Computed values

r2SCAN gives orthorhombic SrAg2O3 in Pmmn a plasma frequency of 3.94 eV, a square root of the mean-square Fermi velocity of 6.20 ×10⁵ m/s, a resistivity–mean free path product (ρλ) of 19.8 ×10⁻¹⁶ Ω m², a plasma frequency along the direction where it is lowest of 0.35 eV, a plasma frequency along the direction where it is highest of 6.79 eV and a ρ × λ (best axis) of 6.66 ×10⁻¹⁶ Ω m².

HSE06 + SOC predicts that holes in the valence band of cubic ZnHfF6 in Fm-3m has a thermopower at 300 K for a doping level of 1e+18 cm⁻³ of 716 uV/K, a thermopower at 300 K for a doping level of 1e+19 cm⁻³ of 518 uV/K, a thermopower at 300 K for a doping level of 1e+20 cm⁻³ of 326 uV/K and a thermopower at 300 K for a doping level of 1e+21 cm⁻³ of 152 uV/K.

HSE06 predicts that a random solid solution of Sr1.5Ba1.5V2O8 in R-3m has a band gap from the valence band maximum to the conduction band edge near k = (0.38, 0, 1.13) of 5.42 eV and an energy gap to the conduction band edge at the Γ point of 5.63 eV.

r2SCAN gives monoclinic AuAlS2 in P2/c (uniaxial strain ∥ [001]: +1.5%) a calculated direct band gap of 1.812 eV.